[DFT-HSE06] Ta3InB8 (P6/mmm): volume of the conventional unit cell = 124.9 Å³, number of atoms in the cell = 12
[r2SCAN+rVV10] Ca2OCl2 (P-3m1): cell volume = 104.1 Å³, number of atoms in the cell = 5